[strained cells' levels (r2SCAN, without spin-orbit coupling)] antifluorite Mg2Ge in Fm-3m: electrons' deformation potential = 2.7 eV
[strained cells' levels (r2SCAN, without spin-orbit coupling)] Li2SnSe3 in Cc: electrons' deformation potential = 2.0 eV